compound; symmetry; theory; result
Ag₂AuS₄Si; I4̄2m, tetragonal; r²SCAN; "stiffness coefficient c11 84.9 GPa; stiffness coefficient c12 65.5 GPa; stiffness coefficient c13 59.2 GPa; stiffness coefficient c33 84.3 GPa; stiffness coefficient c44 17.7 GPa; stiffness coefficient c66 31.8 GPa"
NaCrSe₂ (sodium chromium selenide); R3̄m, rhombohedral; PBEsol+DMFT; calculated energy band gap 1.25 eV